Compound  Symmetry  Functional  Result
tetragonal MgTiPt2  P4/mmm  r²SCAN  maximum sphere-projected spin moment 0.57 μ_B
orthorhombic NbVCoPt  Pmmm  r²SCAN  maximum sphere-projected spin moment 1.34 μ_B
orthorhombic Sr4Mo3O10  Immm  r²SCAN+U  maximum sphere-projected spin moment 1.03 μ_B
Tl2AcNp3O12  C2/m  r²SCAN+U  maximum sphere-projected spin moment 0.91 μ_B; average spin splitting in the highest 1 eV of occupied states 0.029 eV; avg. spin splitting (CBM to CBM + 1 eV) 0.023 eV; energy change from the most favourable altermagnetic order to the most favourable competing order 0.0 meV per magnetic atom
monoclinic Cs3RbRh2O6  C2/m  r²SCAN+rVV10  maximum sphere-projected spin moment 0.42 μ_B
tetragonal RbCuMnSe2  I-4m2  r²SCAN  maximum sphere-projected spin moment 4.10 μ_B
orthorhombic RbVOF3  Pbam  r²SCAN+U  maximum sphere-projected spin moment 0.73 μ_B; energy change from the most favourable altermagnetic order to the most favourable competing order -7.8 meV per magnetic atom
monoclinic Sr2BiFeO6  P2_1/c  r²SCAN+U  maximum sphere-projected spin moment 3.95 μ_B; average spin splitting in the highest 1 eV of occupied states 0.012 eV; avg. spin splitting (CBM to CBM + 1 eV) 0.012 eV; energy change from the most favourable altermagnetic order to the most favourable competing order 0.5 meV per magnetic atom
trigonal MgNi2F6  P-31m  r²SCAN+U  maximum sphere-projected spin moment 1.75 μ_B
orthorhombic K2Mn2(P2O7)F2  Pbcn  r²SCAN+U  maximum sphere-projected spin moment 4.23 μ_B; average spin splitting in the highest 1 eV of occupied states 0.008 eV; avg. spin splitting (CBM to CBM + 1 eV) 0.005 eV; energy change from the most favourable altermagnetic order to the most favourable competing order 0.1 meV per magnetic atom
monoclinic Cr16SiC4  C2/m  r²SCAN  maximum sphere-projected spin moment 2.78 μ_B
CaTcCl6  C2/m  r²SCAN+rVV10  maximum sphere-projected spin moment 2.05 μ_B